DFT results

HSE06 predicts that N_O–Nb_Zr in monoclinic zirconia has a binding energy (positive if they attract) (N_O(+2) + Nb_Zr(+1) → N_O–Nb_Zr(+3)) of -0.24 eV, a binding energy (positive if they attract) (N_O(-1) + Nb_Zr(+1) → N_O–Nb_Zr(0)) of 0.60 eV, a binding energy (positive if they attract) (N_O(-1) + Nb_Zr(0) → N_O–Nb_Zr(-1)) of 0.15 eV and a binding energy (positive if they attract) (N_O(-1) + Nb_Zr(-1) → N_O–Nb_Zr(-2)) of -0.21 eV.
HSE06 gives C_Al–C_O in alpha-alumina in R-3c (remark: the host may rearrange around C_Al–C_O(+4); a level of C_Al–C_O may be missing) a binding energy (positive if they attract) (C_Al(+1) + C_O(+3) → C_Al–C_O(+4)) of 3.15 eV.